First-principles data

| Formula | Space group | Case | Method | Result |
|---|---|---|---|---|
| perovskite CuSeO3 | Pnma | - | r2SCAN | O a-axis RMS displacement at 298 K 0.095 Å; rms displacement u_rms of O along [010] at T = 298 K 0.087 Å; u_rms,∥c(O, 298 K) 0.101 Å |
| AgZn2GaSe4 | I-42m | Ag on Zn's site, in the growth that favours it most | r2SCAN with HSE06 band edges | ΔH_f (E_F = E_VBM + E_g/2) 0.20 eV |